Calculated properties

CoPdSi₂ [P2₁] by MACE-MPA-0 (machine-learned potential) => unit-cell volume (Z = 2) 98.81 Å³
Nb₃B₂ [P4/mbm] by HISS => unit-cell volume (Z = 2) 124.8 Å³
MgCr₅TeSe₇ [R3m] by GGA-PBEsol => unit-cell volume (hexagonal axes) 897.7 Å³, number of formula units Z 3
V₆CuP [P3] by r²SCAN => unit-cell volume (Z = 3) 300.7 Å³
Zr₄C₂AsSe [P6̄m2] by r2SCAN+rVV10 => unit-cell volume 131.0 Å³, number of formula units Z 1
W₄Ru₃Co [Fmmm] by SevenNet-l3i5 (machine-learned potential) => unit-cell volume 469.1 Å³, number of atoms in the cell 32
Sc₂TiNbAg₄ [Pmm2] by r²SCAN => unit-cell volume (8 atoms) 148.1 Å³, volume per atom 18.52 Å³
Pb₂CuWO₆ [C2/m] by GGA-PBEsol => unit-cell volume 251.2 Å³, number of atoms in the cell 20
RbPtF₆ [R3̄m] by optPBE-vdW => unit-cell volume (hexagonal axes, Z = 3) 397.1 Å³
InAl₅AsSb₅ [P3m1] by MACE-MPA-0 (machine-learned potential) => unit-cell volume 356.1 Å³, number of formula units Z 1
Ba2CoGe2O7 [P-421m] by r2SCAN+U+rVV10 => unit-cell volume (Z = 2) 387.4 Å³
Mg₄LaIr₂ [P4₂/mnm] by GGA-PBEsol => unit-cell volume 281.0 Å³, number of formula units Z 2, volume per atom 20.07 Å³
VPd5Au2 [I4/mmm] by r²SCAN => unit-cell volume 245.9 Å³, number of formula units Z 2, volume per atom 15.37 Å³
ZnCdO₄ [P2₁/c] by HSE => unit-cell volume 132.5 Å³, number of atoms in the cell 12
C15H13N3OS2 [P-1] by r2SCAN+rVV10 => unit-cell volume (68 atoms) 712.6 Å³
neodymium iridate [Fd3̄m] by r²SCAN => unit-cell volume (Z = 8) 1122 Å³